First-principles data

Calculations on a substitutional Na impurity at the La site in La2O3 glass with hybrid DFT (HSE06) (remark: this method failed its lab check; a learned potential made the glass) yield a standard deviation over sites of the 0/-1 transition level above the valence band edge of 0.11 eV, a standard deviation over sites of the -1/-2 transition level above the valence band edge of 0.15 eV and a standard deviation over sites of the 0/-2 transition level above the valence band edge of 0.07 eV.